First-principles data

Compound; Space group; Theory; Result
Hf4Pd15Al; P4/mmm; r2SCAN; resistivity times mean free path along worst axis 93.6 ×10⁻¹⁶ Ω m²
La3AgGa; Cmcm; r2SCAN; "log moment slope with log volume 1.66; hydrostatic bulk modulus 38.1 GPa"